compound; symmetry; functional; remark; result
CaLaCrSnO6; Pc; r2SCAN+U; -; "5s-projected electron count per Sn site in the occupied bands 0.6; occupied Sn 5s band center relative to the valence band maximum -7.40 eV; 5p-projected electron count per Sn site in the occupied bands 0.9; occupied Sn 5p band center relative to the valence band maximum -4.81 eV; 2p-projected electron count per O site in the occupied bands 5.0; occupied O 2p band center relative to the valence band maximum -2.92 eV"
Mn3SnC; Pm-3m; r2SCAN, for the best-conducting or the mean polarisation; above a zero of ε1 at 0.38 eV that is too damped to count; first plasmon energy Ep (best-conducting or mean polarisation) 15.99 eV
InCrI6; C2; r2SCAN+U+rVV10; -; "principal component of the electric field gradient at the indium site 0.60 ×10²¹ V/m²; asymmetry parameter of the electric field gradient at In 0.59; magnitude of the In quadrupole coupling constant 11.3 MHz; maximum indium nuclear quadrupole resonance (NQR) frequency 1.83 MHz; principal component of the electric field gradient at the chromium site -0.31 ×10²¹ V/m²; asymmetry parameter of the electric field gradient at Cr 0.29"
Ca4Ta2O9; P21/c; DFT (r2SCAN); -; bulk modulus 141 GPa